Simulation summary

With r2SCANh, we obtain for Ca3In2O6 [Pmc21] a formation energy of -2.58 eV per atom. With PBE0, we obtain for Ba17Ca9LaO27 [P3m1] a formation energy of -2.66 eV per atom.